Calculated properties

- MgNiO2 (magnesium nickel oxide) in P4/mmm, tetragonal, at 300 kelvin: r2SCAN+U lattice thermal conductivity 44 W/(m K), isotopically pure κ_ph 47 W/(m K), lattice thermal conductivity at a grain size of 100 nm 19 W/(m K), lattice thermal diffusivity 13 mm²/s, isochoric volumetric heat capacity 3.48 MJ/(m³ K), heat-capacity-weighted anharmonic phonon linewidth as a percentage of frequency 1.0
- NbVB8 (niobium vanadium boride) in C2/m, monoclinic: RPA@r2SCAN formation energy -0.14 eV per atom
- AlAsSb (Sb content 62.5%)–InGaAs (In content 62.5%) heterointerface on a (001) AlAs0.375Sb0.625 substrate: HSE06 + SOC electron barrier from the first layer into the second layer -1.073 eV, hole barrier from the first layer into the second layer 0.012 eV, theoretical bandgap of the first layer 1.489 eV, theoretical bandgap of the second layer 0.429 eV
- Nb3S5 in P1, electrons: HSE06 + SOC Seebeck coefficient S at T = 300 K and doping concentration 1e+18 cm⁻³ 8 μV K⁻¹, Seebeck coefficient S at T = 300 K and doping concentration 1e+19 cm⁻³ -10 μV K⁻¹, Seebeck coefficient S at T = 300 K and doping concentration 1e+20 cm⁻³ -93 μV K⁻¹, Seebeck coefficient S at T = 300 K and doping concentration 1e+21 cm⁻³ -30 μV K⁻¹
- CaTiN2 (calcium titanium nitride) in P4/nmm, tetragonal: WC theoretical direct band gap 0.746 eV
- Zr2C in R-3m: DFT (r2SCAN) volume per atom 17.3 Å³ per atom
- YHfTiIr2 in I-4m2: DFT (r2SCAN) DOS at E_F 0.87 per eV per atom
- N2O in Pnma: DFT (LDA) theoretical E_g 5.82 eV